crystal & symmetry & system & theory & remark & result \\
\hline
Zr$_2$VRe$_3$(11$\bar{2}$3) slab & R$\bar{3}$m, rhombohedral & - & DFT (r2SCAN) & - & WF 4.07 eV \\
Sc$_2$RhCu & Pmma, orthorhombic & - & DFT (r2SCAN) & - & zz component of the Rh electric-field-gradient tensor in its principal axis system -0.49 ×10²¹ V/m²; (V$_{xx}$ − V$_{yy}$)/V$_{zz}$ at the Rh site 0.05; zz component of the Cu electric-field-gradient tensor in its principal axis system 0.44 ×10²¹ V/m²; (V$_{xx}$ − V$_{yy}$)/V$_{zz}$ at the Cu site 0.32; unsigned quadrupole coupling constant (QCC) of Cu 2.32 MHz; max. NQR freq. (Cu) 1.18 MHz \\
TlInPo$_2$ & I4/mcm, tetragonal & - & r2SCAN+rVV10 & - & zz component of the Po electric-field-gradient tensor in its principal axis system -61.9 ×10²¹ V/m²; (V$_{xx}$ − V$_{yy}$)/V$_{zz}$ at the Po site 0.29 \\
C$_{14}$H$_{42}$CdN$_4$O$_{16}$ & C2, monoclinic & - & r2SCAN+rVV10 shifted to the HSE06 gap & - & RI at 589 nm (along b) 1.55; refractive index n for 589 nm light polarised nearly normal to the b–c plane 1.60; n at 589 nm along the indicatrix axis 5° from the crystallographic c axis 1.61 \\
fcc Al(110)/tetragonal AgTcO$_4$(112) junction & - & - & r2SCAN+rVV10 & this method failed a lab check: work of separation & work of separation W$_{sep}$ 3.68 J/m2 \\
Li$_2$AgF$_6$ & P2$_1$/c, monoclinic & - & DFT (r2SCAN) & - & shear elastic modulus 14 GPa; Young's modulus 38 GPa \\
BaCu$_2$O$_2$ & I4$_1$/amd, tetragonal & F incorporated on the O sublattice (FO), in the growth that favours it most & r2SCAN with HSE06 band edges & - & formation energy with the Fermi level at midgap 2.49 eV \\
ZnPu2F8 & C2/m & - & DFT (r2SCAN) & - & total magnetic moment per atom 0.00 μB per atom \\